Simulation summary

1. InBaP in #194, at the lattice parameters of BaAgP: HSE calculated energy band gap 0.00 eV
2. Ru2YB2 in #139: r²SCAN real part of the dielectric constant at a wavelength of 633 nm 6.7, dielectric loss factor ε″ at 633 nm wavelength 11
3. LiN3 in #12: r²SCAN+D3(BJ) orientationally averaged electronic relative permittivity εr,∞ 2.795, static refractive index n(0) averaged over directions 1.672
4. Ta2Ba2O7 in #63, p-type transport: HSE06 with spin–orbit coupling peak relaxation-time-normalized power factor at room temperature 13 ×10¹⁰ W/(m K² s), peak relaxation-time-normalized power factor at 600 K 28 ×10¹⁰ W/(m K² s), peak relaxation-time-normalized power factor at 900 K 36 ×10¹⁰ W/(m K² s)